Computed values

We ran DFT (PBEsol) on FrTl2NbS4 (space group I-42m) and found that its volume of the unit cell is 493.5 Å³ and its number of formula units Z is 2. When O₆Ra₂ScU (space group Fm3̄m, cubic) is calculated with r2SCAN+U, the volume of the unit cell (Z = 4) is 635.2 Å³ and the volume per atom is 15.88 Å³. We ran r2SCAN meta-GGA on Pt₂Se (space group Pnma, orthorhombic) and found that its volume of the unit cell (24 atoms) is 442.8 Å³. When InBP2 (space group R3m) is calculated with DFT (PBE), the volume of the unit cell (hexagonal axes, 12 atoms) is 221.9 Å³. We ran r2SCAN+U on lithium metatitanate (space group Imm2, orthorhombic) and found that its volume of the unit cell is 103.4 Å³, its number of atoms in the cell is 12 and its volume per atom is 8.620 Å³. When GaP₃ (space group R3̄m, rhombohedral) is calculated with r2SCAN meta-GGA, the volume of the unit cell (hexagonal axes) is 428.1 Å³, the number of atoms in the cell is 24 and the volume per atom is 17.84 Å³. We ran r2SCAN+rVV10 on C18H34MgN4O14 (space group P-1) and found that its volume of the unit cell is 619.8 Å³ and its number of atoms in the cell is 71. When SeSnSr₃ (space group Pm3̄m, cubic) is calculated with HSE06 hybrid DFT, the volume of the unit cell (5 atoms) is 194.6 Å³. When Al₂Cu₃Sn (space group Amm2, orthorhombic) is calculated with r2SCAN meta-GGA, the volume of the unit cell is 178.2 Å³ and the number of formula units Z is 2. When ZrGeO4 (space group P21212) is calculated with rigid-ion Morse (force field), the volume of the unit cell (Z = 2) is 131.8 Å³. When In₂Mg (space group Cmmm, orthorhombic) is calculated with vdW-DF3-opt1, the volume of the unit cell is 285.2 Å³ and the number of formula units Z is 4. We ran r2SCAN meta-GGA on AgAuO₄Sc₂ (space group Pmmn, orthorhombic) and found that its volume of the unit cell is 220.6 Å³, its number of atoms in the cell is 16 and its volume per atom is 13.79 Å³.